DFT results

compound & symmetry & functional & reflectance at a wavelength of 450 nm [%] & reflectance at a wavelength of 550 nm [%] & reflectance at a wavelength of 633 nm [%] & reflectance at a wavelength of 650 nm [%] \\
\hline
HfGeTe & P4/nmm & DFT-r2SCAN & 43 & 36 & 33 & 32 \\
YIr2P & I41/amd & DFT-r2SCAN & 49 & 51 & 50 & 51 \\
Y6AgAl5 & Cmmm & DFT-r2SCAN & 55 & 58 & 59 & 59 \\
Ni2Ga & P63/mmc & DFT-r2SCAN & 38 & 51 & 60 & 62 \\
Y8PSe3S4 & R-3m & DFT-r2SCAN & 13 & 49 & 64 & 66 \\
Zr12PtIn3 & P4/mmm & DFT-r2SCAN & 51 & 57 & 61 & 62 \\
YbMnGe & Pnma & DFT-r2SCAN & 49 & 45 & 49 & 48 \\
Zr3Cu2Zn & P4/mmm & DFT-r2SCAN & 44 & 54 & 55 & 55 \\
TaNb3C4 & Cmmm & DFT-r2SCAN & 32 & 45 & 53 & 55 \\